{"compound": "orthorhombic CoFeCrYC", "space_group": "Pmmm, #47", "system": "-4.5% biaxial strain in the (001) plane", "method": "PBEsol+DMFT", "γ [mJ/(mol K²)]": 25.305}
{"compound": "monoclinic SnNbTe2SSe", "space_group": "Pm, #6", "method": "PBEsol+DMFT", "γ [mJ/(mol K²)]": 7.302}
{"compound": "NiN", "space_group": "F-43m", "method": "PBEsol+DMFT", "γ [mJ/(mol K²)]": 5.272}
{"compound": "hexagonal Pb3Ni2IrLa3", "space_group": "P-62m, #189", "system": "-2.25% biaxial strain in the (0001) plane", "method": "PBEsol+DMFT", "γ [mJ/(mol K²)]": 12.258}
{"compound": "TiNbWAl", "space_group": "F-43m", "method": "PBEsol+DMFT", "γ [mJ/(mol K²)]": 0.724}
{"compound": "monoclinic AlNi3Co4", "space_group": "P2/m, #10", "method": "PBEsol+DMFT", "γ [mJ/(mol K²)]": 103.92}
{"compound": "ThCr2Si2-type Rh2BaAs2", "method": "PBEsol+DMFT", "γ [mJ/(mol K²)]": 8.765}
{"compound": "tetragonal PtCo3", "space_group": "I4/mmm, #139", "method": "PBEsol+DMFT", "γ [mJ/(mol K²)]": 58.12}